Task: estimate the HSE06 result for Ba<sub>2</sub>FeO<sub>6</sub>Pt (space group Fm-3m, #225).
Answer: calculated band gap in one spin channel 3.14 eV

Q: What does r²SCAN give for Au<sub>6</sub>TiZr (space group C2/m, #12)?
A: The EFG V<sub>zz</sub> (Zr) is 4.43 ×10²¹ V/m², the zirconium electric field gradient (EFG) asymmetry parameter is 0.19, the absolute value of eQV_zz/h at the zirconium nucleus is 18.9 MHz, the maximum zirconium nuclear quadrupole resonance (NQR) frequency is 5.62 MHz, the EFG V<sub>zz</sub> (Ti) is 3.86 ×10²¹ V/m² and the titanium electric field gradient (EFG) asymmetry parameter is 0.16.

Task: estimate the r²SCAN result for Pt2InGa3 (space group Pmc21).
Answer: calculated band-gap energy (incl. SOC) 0.00 eV

Task: estimate the HSE06 result for a (001) slab of CuGaO<sub>3</sub>SSr<sub>2</sub> (space group P4/nmm, #129) (O termination above Sr, from the bulk band edges).
Answer: surface electron affinity 1.30 eV

Q: What does r²SCAN+rVV10 give for Ba<sub>4</sub>I<sub>2</sub>SnTe (space group P2/m, #10)?
A: The L* value is 54, the colour parameter a* is 3, the CIELAB b* is 2 and the C*<sub>ab</sub> is 4.

Task: estimate the rev-vdW-DF2 result for CdHg<sub>2</sub>S<sub>2</sub>Te<sub>2</sub>Zn (space group Cm, #8).
Answer: mean atomic volume 29.4 Å3/atom

Q: What does r²SCAN+rVV10 give for americium antimonide (space group Fm-3m, #225)?
A: The average Bader volume per Am atom is 23.9 Å³ and the average Bader volume per Sb atom is 39.8 Å³.

Q: What does Boltzmann equation in r²SCAN give for ZnGeN2 (space group I-42d) (temperature: 300)?
A: The Tr(κ<sub>L</sub>)/3 (r2SCAN, T = 300 K) is 64.1 W/mK, the r2SCAN BTE phonon thermal conductivity κ<sub>ph</sub> in the direction of poorest heat conduction at 300 K is 61.54 W/mK, the ratio of maximum to minimum directional lattice thermal conductivity at 300 K from the Boltzmann transport equation with the r2SCAN functional is 1.13, the mean fractional phonon linewidth at T = 300 K from r²SCAN Boltzmann transport calculations is 0.65 % and the off-diagonal fraction κ<sub>OD</sub>/κ<sub>L</sub> at 300 K (BTE, r2SCAN) is 0.51 %.

Task: estimate the r²SCAN shifted to the HSE06 gap result for As<sub>2</sub>IrSi<sub>3</sub> (space group P1, #1).
Answer: calculated absorption onset energy minus bandgap 0.55 eV, direct absorption edge (α = 10 μm⁻¹) 1.81 eV, coefficient of direct absorption for 589 nm light 26 per μm and ideal solar cell efficiency η (thickness L = 0.5 μm, direct absorption) 17.7 %

Task: estimate the HSE06 result for Li<sub>2</sub>SeO<sub>4</sub>·H<sub>2</sub>O (space group P2<sub>1</sub>, #4).
Answer: ε<sub>inf</sub> 2.28, index of refraction (n) 1.51, birefringence δ 0.035, reflectivity below the band gap 0.041 and α<sub>el</sub> 8.00 Å³ per formula unit

Q: What does r²SCAN + spin-orbit coupling give for electrons in PtAu2F6 (space group P21/c) (remark: The undoped crystal's own electrons and holes change the coefficient by 10 μV/K or more up to 10¹⁹ per cm³ at 600 K and up to 10²⁰ at 900 K, and the second set's often at heavier doping and lower temperature too. Those values, of which some even have their sign reversed, hang on the gap, and on giving electrons and holes the same relaxation time. r2SCAN usually makes a gap too narrow. HSE06 gives these bands a gap of 1.52 eV)?
A: The (S²σ/τ)_max at T = 300 K is 13 ×10¹⁰ W/(m K² s), the (S²σ/τ)_max at T = 600 K is 27 ×10¹⁰ W/(m K² s) and the (S²σ/τ)_max at T = 900 K is 36 ×10¹⁰ W/(m K² s).

Task: estimate the r²SCAN+rVV10 result for a (110) slab of N<sub>11</sub>Sc<sub>7</sub>Ta<sub>2</sub> (space group P4/mmm, #123).
Answer: electron work function 2.91 eV

Task: estimate the r²SCAN with HSE06 band edges result for a strontium substitutional on silver in AgAuO<sub>2</sub> (space group P2<sub>1</sub>/c, #14) (atomic chemical potentials pinned by the products of host decomposition).
Answer: formation energy for E<sub>F</sub> in the middle of the band gap 1.70 eV

Q: What does r²SCAN shifted to the HSE06 gap give for CuP<sub>3</sub>Sr<sub>2</sub>Zn<sub>2</sub> (space group P6<sub>3</sub>/mmc, #194)?
A: The calculated absorption onset energy minus bandgap is 1.51 eV, the direct absorption edge (α = 10 μm⁻¹) is 2.63 eV, the coefficient of direct absorption for 589 nm light is 0.44 per μm and the ideal solar cell efficiency η (thickness L = 0.5 μm, direct absorption) is 6.7 %.

Task: estimate the r²SCAN result for Mg2CdZn2Se5 (space group R3m) (+1.5% biaxial strain in the (0001) plane).
Answer: static dielectric constant 8.8

Task: estimate the r²SCAN+U result for Ba<sub>2</sub>CeO<sub>6</sub>Re (space group C2/m, #12).
Answer: n(Re 5d) per atom summed over filled states 4.5, occupied Re 5d band center relative to the valence band maximum -4.24 eV, n(O 2p) per atom summed over filled states 4.9 and occupied O 2p band center relative to the valence band maximum -4.53 eV

Task: estimate the r²SCAN result for a (010) slab of lithium dititanate (space group Ccc2, #37).
Answer: surface IP 6.75 eV

Task: estimate the r²SCAN result for Yb3PbO (space group Pm-3m).
Answer: average Bader volume per Yb atom 17.7 Å³, average Bader volume per Pb atom 43.7 Å³ and average Bader volume per O atom 13.1 Å³

Q: What does HSE06 give for AgPd<sub>2</sub>Zn (space group P4/mmm, #123)?
A: The N(E) within ~0.4 eV of E<sub>F</sub> is 0.196 states/eV per atom.

Q: What does r²SCAN+rVV10 give for hydrogen telluride (space group P2<sub>1</sub>/m, #11)?
A: The solar-weighted absorptance of an optically thick sample is 41 %, the width of the photon-energy range with hyperbolic dispersion is 5.77 eV and the interband ε<sub>2</sub> averaged over 800–2500 nm is 8.4.

Q: What does B1WC give for FePSe (space group P2<sub>1</sub>/c, #14) (-1.5% uniaxial deformation along [001])?
A: The calculated energy gap is 1.29 eV.

Q: What does r²SCAN give for Ag<sub>7</sub>Al<sub>2</sub>Sr<sub>3</sub> (space group R-3m, #166)?
A: The L* value is 89, the colour parameter a* is 1, the CIELAB b* is 4 and the C*<sub>ab</sub> is 5.

Q: What does HISS give for CuGaZn<sub>2</sub> (space group P4/mmm, #123)?
A: The lowest optical phonon frequency at Γ (imaginary shown as negative) is 104.8 cm^-1.

Q: What does r²SCAN give for N<sub>3</sub>OTi<sub>8</sub> (space group C2/m, #12)?
A: The bulk modulus B is 191 GPa.

Q: What does r²SCAN + spin-orbit coupling give for negative charge carriers (e⁻) in As<sub>2</sub>Ba<sub>2</sub>O<sub>2</sub>Zn<sub>3</sub> (space group I4/mmm, #139) (remark: The undoped crystal's own electrons and holes change the coefficient by 10 μV/K or more up to 10¹⁸ per cm³ at 600 K and up to 10¹⁹ at 900 K, and the second set's often at heavier doping and lower temperature too. Those values hang on the gap, and on giving electrons and holes the same relaxation time. r2SCAN usually makes a gap too narrow. HSE06 gives these bands a gap of 0.96 eV)?
A: The thermopower S with 1e+18 carriers/cm³ at 300 K is -373 uV/K, the thermopower S with 1e+19 carriers/cm³ at 300 K is -190 uV/K and the thermopower S with 1e+20 carriers/cm³ at 300 K is -60 uV/K.

Q: What does r²SCAN-L give for C<sub>4</sub>PbSi<sub>4</sub>Sn (space group P3m1, #156)?
A: The mean atomic volume is 14.5 Å3/atom.

Task: estimate the r²SCAN result for FeNi (space group Pmma, #51).
Answer: L* value 83, colour parameter a* -2, CIELAB b* -1 and C*<sub>ab</sub> 2

Task: estimate the r²SCAN shifted to the HSE06 gap result for marcasite lithium superoxide.
Answer: n<sub>a</sub>(589 nm) 1.98, refractive index n along [010] at λ = 589 nm 1.83 and index of refraction for c-polarized light (589 nm) 2.19

Task: estimate the r²SCAN+rVV10 result for anti-Th3P4-type Nd<sub>4</sub>Sb<sub>3</sub>.
Answer: EFG V<sub>zz</sub> (Sb) 8.03 ×10²¹ V/m², antimony electric field gradient (EFG) asymmetry parameter 0.00, absolute value of eQV_zz/h at the antimony nucleus 105 MHz and maximum antimony nuclear quadrupole resonance (NQR) frequency 31.6 MHz

Q: What does r²SCAN+U give for beta-cobalt sulfate (remark: without LO-TO splitting)?
A: The highest Γ-point phonon frequency is 1216 cm^-1.

Task: estimate the r²SCAN+rVV10 result for P21/c La2SiO5(100) on Im-3m Ta(100) (remark: carriers leaked into the film; an idealized interface; this method failed its lab check).
Answer: static (relaxed-ion) inverse interfacial capacitance -1.3 m²/F and ΔEOT (relaxed ions) -0.5 angstrom

Task: estimate the r²SCAN result for lithium magnesium alanate (space group P2<sub>1</sub>/c, #14).
Answer: E<sub>hull</sub> 39 meV/atom, cohesive energy 2.60 eV atom⁻¹ and mass density 0.99 g/cc